Simulation summary

crystal, space group, method, onset of direct absorption at 1 per μm [eV], calculated onset above band gap [eV], onset of direct absorption at 10 per μm [eV], direct absorption at 589 nm [per μm], efficiency of an ideal solar cell 0.5 μm thick by direct absorption [%]
KH3P2O6, P21/c, r²SCAN shifted to the HSE06 gap, 7.43, 0.08, 7.53, 0.00, 0.0